Computed values

Compound  Symmetry  System  Theory  Remark  Result
(101̄4) MgHfN₂ surface  R3̄m  outermost layer MgHfN₂, subsurface MgHfN₂, from the bulk band edges  DFT-r2SCAN  -  surface electron affinity χ 2.74 eV
P4/mbm RbAlF4(001) on P2/c InTaO4(110), fit 2  -  -  r2SCAN+rVV10 with HSE06 band edges  -  valence band lineup (RbAlF₄ measured from InTaO₄) -0.552 eV; conduction band lineup (RbAlF₄ measured from InTaO₄) 3.75 eV
Ag₂HgO₄  I4₁/a  -  DFT-r2SCAN  -  Ag–O nearest-neighbor distance 2.00 Å; Hg–O nearest-neighbor distance 2.46 Å
RuO₂F  Pnna  -  DFT-r2SCAN  -  magnetic transition temperature (MFA) 1130 K; Curie–Weiss θ -940 K; spin wave (SW) bandwidth WSW 291 meV; maximum spin-wave velocity 120 km/s; velocity of the slowest spin waves 14 km/s
Ag₂TeBr₆  R3̄  -  r2SCAN shifted to the HSE06 gap with spin–orbit coupling  -  ordinary refractive index at 589 nm 2.77; index of refraction for c-polarized light (589 nm) 2.65
K₄Tl₃ScO₈  R3̄m  -  r2SCAN shifted to the HSE06 gap  -  calculated absorption onset energy minus bandgap 0.66 eV; E_onset (direct absorption, α = 10/μm) 3.62 eV; 589 nm absorption coefficient due to k-conserving transitions 0.00 per μm; ideal PCE at 0.5 μm absorber thickness (direct transitions only) 5.2 %
Cs₂NaHgCl₅  Cmc2₁  -  r2SCAN+rVV10  -  E above hull 61 meV atom⁻¹; atomisation energy per atom 2.88 eV/atom; crystallographic density Dx 3.83 g/cm^3; formation energy with SOC -1.770 eV/atom
Sr₂MgPd₃Zn₄  P4̄m2  -  DFT-r2SCAN  -  DOS(EF) 0.43 per eV per atom
Zr₈Co₂N  C2/m  -  DFT-r2SCAN  -  bulk modulus 114 GPa
FeCl₃ (ferric chloride)  P312  -  r2SCAN+U+rVV10  -  Fe–Cl nearest-neighbor distance 2.39 Å
ScHf₃Zr₃N₈  R3̄m  -  DFT-r2SCAN  -  3d orbital population per Sc atom (occupied states) 1.4; barycentre of the filled part of the Sc 3d band referenced to the Fermi energy -3.89 eV; 5d orbital population per Hf atom (occupied states) 2.2; barycentre of the filled part of the Hf 5d band referenced to the Fermi energy -4.35 eV; 4d orbital population per Zr atom (occupied states) 2.3; barycentre of the filled part of the Zr 4d band referenced to the Fermi energy -4.10 eV
TiSi₂(010) [Fddd]/AgYTe₂(101) [P4̄2₁m]  -  -  r2SCAN+rVV10 with HSE06 band edges  this method failed a lab check: a barrier's change between two metals on one substrate  Ec − EF at the interface 0.682 eV; EF − Ev at the interface 0.755 eV
La₂Rh₃ZnAs₄  P4̄m2  -  DFT-r2SCAN  -  Fermi-level DOS projected onto La 5d orbitals (per eV per La atom) 0.32; Fermi-level DOS projected onto La 4f orbitals (per eV per La atom) 0.078; Fermi-level DOS projected onto Rh 4d orbitals (per eV per Rh atom) 0.50; Fermi-level DOS projected onto Zn 3d orbitals (per eV per Zn atom) 0.009; Fermi-level DOS projected onto As 4s orbitals (per eV per As atom) 0.050; Fermi-level DOS projected onto As 4p orbitals (per eV per As atom) 0.24
SrH₄P₂O₆  P1̄  p-type transport  HSE06 with spin–orbit coupling  The holes are so heavy that they may hop rather than move in bands, which the calculation assumes  thermopower at 300 K for a doping level of 1e+18 cm⁻³ 767 μV/K; thermopower at 300 K for a doping level of 1e+19 cm⁻³ 569 μV/K; thermopower at 300 K for a doping level of 1e+20 cm⁻³ 371 μV/K; thermopower at 300 K for a doping level of 1e+21 cm⁻³ 176 μV/K
BaSrRhGa  R3m  -  r2SCAN+rVV10  -  shear modulus of elasticity 7.0 GPa; E 19.2 GPa; ν 0.37; crystallographic density Dx 4.80 g/cm^3; incompressibility K 22.6 GPa; A^U 3.0
Ba₂MgGa₂  Immm  -  DFT-r2SCAN  -  E above hull 63 meV atom⁻¹; atomisation energy per atom 2.65 eV/atom; crystallographic density Dx 4.33 g/cm^3